| compound | symmetry | system | theory | result |
|---|---|---|---|---|
| AgBiBr4 | P2/m | - | r2SCAN+rVV10 | m$_{e}$* 0.53 m0 |
| Cr$_{4}$GaNiSe$_{8}$ | F$\bar{4}$3m | at 300 K | r²SCAN | cubic-to-harmonic force ratio in percent at classical thermal displacements 18; percent 4-phonon contribution to τ⁻¹ of heat-carrying phonons 7; percentage of lattice thermal conductivity from wave-like tunnelling 2 |